According to DFT (r2SCAN), Ti4C3N (R-3m) has a heat capacity at constant volume (50 K) of 4.8 J/(mol K), a heat capacity at constant volume (100 K) of 33.6 J/(mol K), a heat capacity at constant volume (200 K) of 97.6 J/(mol K), a heat capacity at constant volume (298 K) of 137.6 J/(mol K), a heat capacity at constant volume (600 K) of 180.0 J/(mol K) and a heat capacity at constant volume (1000 K) of 192.0 J/(mol K).
According to DFT (r2SCAN), post-perovskite NaZnF3 has a heat capacity at constant volume (50 K) of 19.0 J/(mol K), a heat capacity at constant volume (100 K) of 56.0 J/(mol K), a heat capacity at constant volume (200 K) of 96.0 J/(mol K), a heat capacity at constant volume (298 K) of 110.0 J/(mol K), a heat capacity at constant volume (600 K) of 120.5 J/(mol K) and a heat capacity at constant volume (1000 K) of 123.0 J/(mol K).
According to r2SCAN+U, double perovskite Ca2FeOsO6 has a heat capacity at constant volume (50 K) of 23 J/(mol K), a heat capacity at constant volume (100 K) of 79 J/(mol K), a heat capacity at constant volume (200 K) of 158 J/(mol K), a heat capacity at constant volume (298 K) of 196 J/(mol K), a heat capacity at constant volume (600 K) of 233 J/(mol K) and a heat capacity at constant volume (1000 K) of 243 J/(mol K).
At the r2SCAN+U level, Bi2CoMnO6 (C2/c) shows a heat capacity at constant volume (50 K) of 41 J/(mol K), a heat capacity at constant volume (100 K) of 91 J/(mol K), a heat capacity at constant volume (200 K) of 165 J/(mol K), a heat capacity at constant volume (298 K) of 202 J/(mol K), a heat capacity at constant volume (600 K) of 235 J/(mol K) and a heat capacity at constant volume (1000 K) of 244 J/(mol K).
At the DFT (r2SCAN) level, hexagonal Na3Ca3GaP4 (No. 186) shows a heat capacity at constant volume (50 K) of 65 J/(mol K), a heat capacity at constant volume (100 K) of 160 J/(mol K), a heat capacity at constant volume (200 K) of 233 J/(mol K), a heat capacity at constant volume (298 K) of 254 J/(mol K), a heat capacity at constant volume (600 K) of 270 J/(mol K) and a heat capacity at constant volume (1000 K) of 273 J/(mol K).
At the DFT (r2SCAN) level, hexagonal Ta5N6 (No. 193) shows a heat capacity at constant volume (50 K) of 37 J/(mol K), a heat capacity at constant volume (100 K) of 89 J/(mol K), a heat capacity at constant volume (200 K) of 157 J/(mol K), a heat capacity at constant volume (298 K) of 202 J/(mol K), a heat capacity at constant volume (600 K) of 252 J/(mol K) and a heat capacity at constant volume (1000 K) of 266 J/(mol K).
At the r2SCAN+U level, tetragonal BaLa2Cr2O7 (No. 139) shows a heat capacity at constant volume (50 K) of 40 J/(mol K), a heat capacity at constant volume (100 K) of 107 J/(mol K), a heat capacity at constant volume (200 K) of 199 J/(mol K), a heat capacity at constant volume (298 K) of 242 J/(mol K), a heat capacity at constant volume (600 K) of 282 J/(mol K) and a heat capacity at constant volume (1000 K) of 293 J/(mol K).
At the DFT (r2SCAN) level, rhombohedral CsK(ClO4)2 (No. 166) shows a heat capacity at constant volume (50 K) of 92 J/(mol K), a heat capacity at constant volume (100 K) of 132 J/(mol K), a heat capacity at constant volume (200 K) of 172 J/(mol K), a heat capacity at constant volume (298 K) of 204 J/(mol K), a heat capacity at constant volume (600 K) of 260 J/(mol K) and a heat capacity at constant volume (1000 K) of 283 J/(mol K).
At the r2SCAN+rVV10 level, cubic Tl3VSe4 (No. 217) shows a heat capacity at constant volume (50 K) of 118.4 J/(mol K), a heat capacity at constant volume (100 K) of 157.6 J/(mol K), a heat capacity at constant volume (200 K) of 182.4 J/(mol K), a heat capacity at constant volume (298 K) of 191.2 J/(mol K), a heat capacity at constant volume (600 K) of 197.6 J/(mol K) and a heat capacity at constant volume (1000 K) of 198.4 J/(mol K).
According to r2SCAN+U, triclinic PdVF6 (No. 2) has a heat capacity at constant volume (50 K) of 32.8 J/(mol K), a heat capacity at constant volume (100 K) of 80.0 J/(mol K), a heat capacity at constant volume (200 K) of 138.4 J/(mol K), a heat capacity at constant volume (298 K) of 164.8 J/(mol K), a heat capacity at constant volume (600 K) of 189.6 J/(mol K) and a heat capacity at constant volume (1000 K) of 196.0 J/(mol K).
According to r2SCAN+rVV10, In2Se5 (Cc) has a heat capacity at constant volume (50 K) of 76.3 J/(mol K), a heat capacity at constant volume (100 K) of 127.4 J/(mol K), a heat capacity at constant volume (200 K) of 159.6 J/(mol K), a heat capacity at constant volume (298 K) of 167.3 J/(mol K), a heat capacity at constant volume (600 K) of 172.9 J/(mol K) and a heat capacity at constant volume (1000 K) of 173.6 J/(mol K).
At the DFT (r2SCAN) level, monoclinic LuP3O9 (No. 9) shows a heat capacity at constant volume (50 K) of 40 J/(mol K), a heat capacity at constant volume (100 K) of 90 J/(mol K), a heat capacity at constant volume (200 K) of 160 J/(mol K), a heat capacity at constant volume (298 K) of 204 J/(mol K), a heat capacity at constant volume (600 K) of 273 J/(mol K) and a heat capacity at constant volume (1000 K) of 303 J/(mol K).
According to r2SCAN+U, jarosite-type KFe3(SeO4)2(OH)6 has a heat capacity at constant volume (50 K) of 65 J/(mol K), a heat capacity at constant volume (100 K) of 172 J/(mol K), a heat capacity at constant volume (200 K) of 322 J/(mol K), a heat capacity at constant volume (298 K) of 413 J/(mol K), a heat capacity at constant volume (600 K) of 533 J/(mol K) and a heat capacity at constant volume (1000 K) of 580 J/(mol K).
At the DFT (r2SCAN) level, orthorhombic KCdF3 (Pnma) shows a heat capacity at constant volume (50 K) of 37.5 J/(mol K), a heat capacity at constant volume (100 K) of 74.5 J/(mol K), a heat capacity at constant volume (200 K) of 104.5 J/(mol K), a heat capacity at constant volume (298 K) of 114.0 J/(mol K), a heat capacity at constant volume (600 K) of 122.0 J/(mol K) and a heat capacity at constant volume (1000 K) of 123.5 J/(mol K).
At the r2SCAN+rVV10 level, tetragonal FeIn2Se4 (No. 121) shows a heat capacity at constant volume (50 K) of 67.9 J/(mol K), a heat capacity at constant volume (100 K) of 121.8 J/(mol K), a heat capacity at constant volume (200 K) of 157.5 J/(mol K), a heat capacity at constant volume (298 K) of 166.6 J/(mol K), a heat capacity at constant volume (600 K) of 172.2 J/(mol K) and a heat capacity at constant volume (1000 K) of 173.6 J/(mol K).
At the DFT (r2SCAN) level, monoclinic SrBiCuOSe2 (No. 11) shows a heat capacity at constant volume (50 K) of 63.0 J/(mol K), a heat capacity at constant volume (100 K) of 105.0 J/(mol K), a heat capacity at constant volume (200 K) of 131.4 J/(mol K), a heat capacity at constant volume (298 K) of 140.4 J/(mol K), a heat capacity at constant volume (600 K) of 147.0 J/(mol K) and a heat capacity at constant volume (1000 K) of 148.8 J/(mol K).